| Formula | Symmetry | Theory | Result |
|---|---|---|---|
| ordered ReSe1.5Te0.5 | P3m1, #156 | LDA | volume of the unit cell 119.4 Å³; number of atoms in the cell 6 |
| Te2SiO6 | P21/c, #14 | PBEsol | unit cell volume (18 atoms) 244.4 Å³ |
| alpha-Zn3(PO4)2 | - | r2SCAN | unit-cell volume 669.8 Å³; number of formula units Z 4; volume per atom 12.88 Å³ |
| CoPd2IrGe8 | C2, #5 | PET-OMAD-S (machine-learned potential) | unit cell volume 384.6 Å³; number of atoms in the cell 24 |
| RbLiGeF6 | P312, #149 | BLYP | conventional cell volume (Z = 1) 151.1 Å³ |
| LiNb2S4 | P-3m1 | r2SCAN | unit-cell volume (Z = 1) 124.3 Å³ |
| SrTaF7 | R3m, #160 | PBE0 | unit cell volume (hexagonal axes, 27 atoms) 477.1 Å³ |
| ScTiB4 | Immm | r2SCAN+SOC | cell volume V 110.9 Å³; number of atoms in the cell 12 |